Simulation summary

* okayamalite (Ca₂SiB₂O₇), O-site F, site 4e at 0.36 0.86 0.75, in the growth that favours it most: r2SCAN with HSE06 band edges formation energy at the VBM for charge state +1 -3.16 eV, formation energy at the VBM for charge state 0 3.35 eV, formation energy at the VBM for charge state -1 8.99 eV
* AgAlSiSe₄ (I4̄), antisite Si on the Al sublattice, in the growth that favours it most: r2SCAN+rVV10 with HSE06 band edges (remark: further charges may be stable) formation energy at the VBM for charge state +1 -0.64 eV, formation energy at the VBM for charge state 0 1.49 eV, formation energy at the VBM for charge state -1 3.52 eV, formation energy at the VBM for charge state -2 6.76 eV, formation energy at the VBM for charge state -3 9.94 eV
* weberite-type Ca₂Sb₂O₇, Ca-site Li, site 4a at 0 0 0, in the growth that favours it most: r2SCAN with HSE06 band edges (remark: further charges may be stable) formation energy at the VBM for charge state +1 2.04 eV, formation energy at the VBM for charge state 0 1.85 eV, formation energy at the VBM for charge state -1 3.07 eV
* DyAl₃Cl₁₂ (P3₁12), Dy-site Mg, in the growth that favours it most: r2SCAN+rVV10 with HSE06 band edges formation energy at the VBM for charge state +1 1.75 eV, formation energy at the VBM for charge state 0 1.96 eV, formation energy at the VBM for charge state -1 3.18 eV
* YCuSe₂ (P2/m), Cu-site Fe, in the growth that favours it most: r2SCAN with HSE06 band edges formation energy at the VBM for charge state +2 0.23 eV, formation energy at the VBM for charge state +1 0.34 eV, formation energy at the VBM for charge state 0 1.23 eV, formation energy at the VBM for charge state -1 2.90 eV
* KTP-type KGeO(PO₄), Ge-site Ga, site 4a at 0.13 0.5 0.56, in the growth that favours it most: r2SCAN with HSE06 band edges formation energy at the VBM for charge state +1 0.58 eV, formation energy at the VBM for charge state 0 1.61 eV, formation energy at the VBM for charge state -1 3.11 eV
* CaTiSiO5 (C2/c), Si vacancy, in the growth that favours it most: r2SCAN with HSE06 band edges (remark: further charges may be stable) formation energy at the VBM for charge state +4 -1.31 eV, formation energy at the VBM for charge state +3 0.44 eV, formation energy at the VBM for charge state +2 1.51 eV, formation energy at the VBM for charge state +1 3.34 eV, formation energy at the VBM for charge state 0 5.49 eV, formation energy at the VBM for charge state -1 7.61 eV
* ZrO₂ (Pca2₁), Zr-site Be, in the growth that favours it most: r2SCAN with HSE06 band edges (remark: further charges may be stable) formation energy at the VBM for charge state 0 4.10 eV, formation energy at the VBM for charge state -1 6.04 eV, formation energy at the VBM for charge state -2 7.11 eV
* Ba3Zr2O7 (I4/mmm), Mn on Zr's site, in the growth that favours it most: r2SCAN with HSE06 band edges (remark: further charges may be stable) formation energy at the VBM for charge state +1 -0.20 eV, formation energy at the VBM for charge state -1 3.32 eV, formation energy at the VBM for charge state -2 6.80 eV
* Ba₂CaPd₃O₆ (Fmmm), O-site F, site 32p at 0.19 0.12 0.4, in the growth that favours it most: r2SCAN with HSE06 band edges (remark: further charges may be stable) formation energy at the VBM for charge state +1 0.63 eV, formation energy at the VBM for charge state 0 2.01 eV, formation energy at the VBM for charge state -1 3.75 eV
* CuZn₂AlSe₄ (I4̄2m), Zn-site Co, in the growth that favours it most: r2SCAN with HSE06 band edges formation energy at the VBM for charge state 0 -0.08 eV, formation energy at the VBM for charge state -1 1.86 eV, formation energy at the VBM for charge state -2 5.09 eV
* LiScO₂ (I4₁/amd), Li-site Mg, in the growth that favours it most: r2SCAN with HSE06 band edges (remark: further charges may be stable) formation energy at the VBM for charge state +1 -4.33 eV, formation energy at the VBM for charge state 0 0.94 eV